At the DFT (PBEsol) level, intermetallic MoRh5 (P-62m, no. 189) shows a unit cell volume of 82.30 Å³ and a number of atoms in the cell of 6. According to r2SCAN+rVV10, HfMoCo2Si2 (Pmc21) has a cell volume (Z = 2) of 157.7 Å³. According to SevenNet-0 (machine-learned potential), SrAu3Ge (strontium gold germanide) (P4/nmm, no. 129) has a cell volume V (Z = 2) of 231.8 Å³. At the MACE-MPA-0 (machine-learned potential) level, Na4PdPtAs4 (sodium palladium platinum arsenide) (C2/m, no. 12) shows a unit cell volume of 456.2 Å³ and a number of atoms in the cell of 20. According to HSE06 hybrid DFT, CsVWO6 (Cc) has a cell volume (Z = 4) of 529.9 Å³ and a volume per atom of 14.72 Å³. According to r2SCAN meta-GGA, HfVN (P4/nmm) has a unit cell volume of 74.34 Å³ and a number of formula units Z of 2. According to SevenNet-0 (machine-learned potential), Sr2AlNbO6 (C2/m) has a unit-cell volume (Z = 2) of 244.7 Å³ and a volume per atom of 12.24 Å³. At the r2SCAN+SOC level, Ca2Au2MgZn3Ga2 (C2, no. 5) shows a cell volume (20 atoms) of 393.7 Å³ and a volume per atom of 19.69 Å³. According to r2SCAN meta-GGA, Sn2HfTiO6 (tin hafnium titanium oxide) (Amm2, no. 38) has a cell volume V of 268.8 Å³ and a number of atoms in the cell of 20. At the r2SCAN+U level, Sr2MnOF5 (C2/m) shows a volume of the unit cell (Z = 4) of 512.6 Å³. At the DFT (PBEsol) level, Ni3PtAu2Cu9 (Cm) shows a unit cell volume of 372.6 Å³, a number of formula units Z of 2 and a volume per atom of 12.42 Å³. According to PET-OMat-S (machine-learned potential), Ni2GeSi (Pmc21) has a conventional cell volume of 103.1 Å³ and a number of atoms in the cell of 8. At the r2SCAN meta-GGA level, Au3AsTe4 (I-42m, no. 121) shows a cell volume (16 atoms) of 490.7 Å³. At the HSEsol level, Na2CuAs (Cmcm) shows a unit cell volume (Z = 4) of 328.9 Å³. At the r2SCAN+rVV10 level, Sr3Ge2O3Te3 (R3m, no. 160) shows a unit cell volume (hexagonal axes) of 803.2 Å³ and a number of formula units Z of 3. According to r2SCAN meta-GGA, TiSi2N4 (P63mc, no. 186) has a volume of the conventional unit cell (Z = 2) of 148.1 Å³. According to r2SCAN meta-GGA, Mn (Pm-3n, no. 223) has a unit cell volume of 83.93 Å³ and a number of atoms in the cell of 8. At the CHGNet 0.3.0 (machine-learned potential) level, MoW2N3 (molybdenum tungsten nitride) (I4/mmm, no. 139) shows a unit cell volume of 126.9 Å³ and a number of atoms in the cell of 12. According to DFT (PBE), HfTa2C3 (hafnium tantalum carbide) (P-3m1, no. 164) has a volume of the conventional unit cell (6 atoms) of 68.64 Å³ and a volume per atom of 11.44 Å³. At the DFT (PBEsol) level, intermetallic Ti2NbWCo8 (Pmm2, no. 25) shows a volume of the unit cell (Z = 1) of 141.6 Å³. According to r2SCAN+U, ZnNi3Al2O8 (zinc nickel aluminum oxide) (Cm, no. 8) has a volume of the conventional unit cell of 268.8 Å³ and a number of atoms in the cell of 28. At the PBE+D3(BJ) level, rhombohedral Bi2Se3 (R-3m) shows a unit cell volume (hexagonal axes) of 422.9 Å³ and a number of formula units Z of 3. According to DFT-LDA, TaNbPtS6 (tantalum niobium platinum sulfide) (Cm, no. 8) has a volume of the conventional unit cell (Z = 2) of 342.5 Å³. At the r2SCAN meta-GGA level, Sc2AsTe (R-3m, no. 166) shows a cell volume (hexagonal axes) of 275.2 Å³ and a number of formula units Z of 3. According to r2SCAN+rVV10, Pb2Bi25ThAsSe27 (Cm, no. 8) has a unit cell volume (112 atoms) of 3363 Å³. According to PET-OMat-S+D3(BJ) (machine-learned potential), TiBrCl (P4/nmm, no. 129) has a unit cell volume of 130.4 Å³ and a number of formula units Z of 2. According to HSE06 hybrid DFT, K3NbO2SeS (Cmc21, no. 36) has a cell volume V of 932.0 Å³ and a number of formula units Z of 4. According to MACE-MPA-0 (machine-learned potential), NbVB6 (niobium vanadium boride) (Cm, no. 8) has a volume of the conventional unit cell of 137.2 Å³, a number of atoms in the cell of 16 and a volume per atom of 8.576 Å³. According to PET-MAD-S 1.6 (machine-learned potential), MgCd3Te3Se (Pm, no. 6) has a unit cell volume (8 atoms) of 265.6 Å³. At the r2SCAN+rVV10 level, MgV8O20 (magnesium vanadium oxide) (Pm, no. 6) shows a cell volume V of 353.8 Å³ and a number of formula units Z of 1. At the r2SCAN+rVV10 level, CsPaS3 (cesium protactinium sulfide) (P63/mmc, no. 194) shows a volume of the unit cell (Z = 6) of 923.7 Å³. At the DFT (PBE) level, Zr2NbMo2C5 (zirconium niobium molybdenum carbide) (I4/mmm, no. 139) shows a unit cell volume (20 atoms) of 231.4 Å³.